{"compound": "β-bismuth arsenate", "method": "r2SCAN", "calculated E_g (direct) [eV]": 3.70, "calculated SOC-corrected band gap [eV]": 3.05}